Crystal & Symmetry & Method & Remark & Total spin moment [μB per formula unit] \\
\hline
rhombohedral Sc₂CS & R3̄m & r2SCAN+rVV10 & - & 0.00 \\
rhombohedral V₁₅SbSi₈O₅₆ & R3 & DFT (r2SCAN) & - & 0.00 \\
tetragonal CoMnF₆ & P4/mmm & r2SCAN+U & - & 7.37 \\
monoclinic PaHfS₄ & C2/m & r2SCAN+rVV10 & the magnetic order is undecided & 0.98 \\
Mn3CrS4 & Pmn21 & DFT (r2SCAN) & - & 1.00 \\
rhombohedral Lu₃Pt₄ & R3̄ & DFT (r2SCAN) & - & 0.00 \\
cubic elpasolite Cs₂KMnF₆ & - & DFT-PBEsol & - & 4.0 \\
VSnS4 & P3m1 & DFT (LDA) & another spin order may be lower & 1.01 \\
cubic Pr₃SnN & Pm3̄m & r2SCAN+rVV10 & 4f moments left out & 0.00 \\
orthorhombic PbCN₂ (lead cyanamide) & Pnma & DFT (r2SCAN) & - & 0.00 \\
trigonal CsInNpBr₆ & P312 & r2SCAN+U & - & 3.00 \\
orthorhombic YbMn₂AsN & Cmcm & DFT (r2SCAN) & - & 0.00 \\
monoclinic TiCoNi₄Al₈ & P2/m & DFT-PBEsol & another spin order may be lower & 0.92 \\
hexagonal Ba₃La₂Ge₃ & P6₃/mcm & DFT-PBE & - & 0.00 \\
Na3P & Pmmn & LAK & - & 0.00 \\
hexagonal Ba₃SnN & P6₃/mmc & r2SCAN+rVV10 & - & 0.8 \\
triclinic RbNbBr₂Cl₄ & P1̄ & DFT-PBEsol & - & 0.00 \\
orthorhombic Sr₃ScAs₃ & Cmce & DFT (r2SCAN) & - & 0.00 \\
rhombohedral LaHf₂NbN₄ & R3̄m & DFT (r2SCAN) & - & 0.00 \\
Sr8ScAl3Ru4O24 & Pm-3m & r2SCAN+U & - & 0.00 \\
monoclinic KMg₅InO₇ & P2/m & r2SCAN+rVV10 & - & 0.00 \\
orthorhombic Fe₇C₃ & Pnma & B3LYP & it relaxed far from the starting structure; in its own antiferromagnetic order & 0.00 \\
rhombohedral Li₂Er₄H₄S₅ & R3̄m & DFT-PBEsol & 4f moments left out & 0.00 \\
Cs3LuCl6 & P21/c & hybrid DFT (HSE06) & - & 0.00 \\
Fe₂NiGa inverse Heusler alloy & - & hybrid DFT (HSE06) & - & 5.96 \\
cubic Ir₂FeSn & Fm3̄m & DFT-PBEsol & another spin order may be lower & 3.59 \\
NaNiO2 & P63/mmc & DFT-PBEsol & another spin order may be lower & 0.96 \\
cubic Ce₃N₄ & I4̄3d & hybrid DFT (HSE06) & - & 0.00 \\
orthorhombic LiNiNO₄ & Pnma & DFT (r2SCAN) & another spin order may be lower & 2.00 \\
orthorhombic Ba₃FeTiN₄ & Cmce & DFT (r2SCAN) & - & 0.00 \\
monoclinic CuI (copper(I) iodide) & Cm & vdW-DF-cx & - & 0.00 \\
orthorhombic K₂Pt₂Ge & C222₁ & DFT (r2SCAN) & - & 0.00 \\